Simulation summary

At the revPBE level, AgTlTe2 [I-4m2] shows a unit cell volume (Z = 2) of 252.0 Å³.
According to r2SCAN meta-GGA, NaMgScWO6 [P21] has a unit cell volume of 215.8 Å³ and a number of formula units Z of 2.
According to r2SCAN meta-GGA, SnBiBaF7 [P4/nmm] has a unit cell volume (20 atoms) of 305.0 Å³.
At the rigid-ion Morse (force field) level, MgO [Fm-3m] shows a unit cell volume of 76.24 Å³ and a number of atoms in the cell of 8.
At the DFT (PBE) level, OsV6Ge [Pm-3] shows a unit cell volume of 108.8 Å³, a number of formula units Z of 1 and a volume per atom of 13.60 Å³.
At the HSE06 hybrid DFT level, SrSi3O7 [P2_1] shows a unit cell volume of 325.8 Å³ and a number of atoms in the cell of 22.
At the PET-OMAD-S (machine-learned potential) level, TaTe4 [P4/mcc] shows a unit cell volume (Z = 2) of 288.4 Å³.
At the r2SCAN meta-GGA level, Ni4Co3V [I4/mmm] shows a unit cell volume of 173.6 Å³ and a number of atoms in the cell of 16.
At the DFT (PBEsol) level, Cd2CaAs2 [P-3m1] shows a unit cell volume of 117.1 Å³, a number of formula units Z of 1 and a volume per atom of 23.43 Å³.
At the r2SCAN+rVV10 level, FeSb3O7 [C222_1] shows a unit cell volume (Z = 4) of 552.2 Å³.
According to HSE06 hybrid DFT, MgSrO2 [P3_121] has a unit cell volume (Z = 3) of 183.3 Å³.
At the Stillinger-Weber (force field) level, Hg4TeS3 [P-43m] shows a unit cell volume (8 atoms) of 216.4 Å³.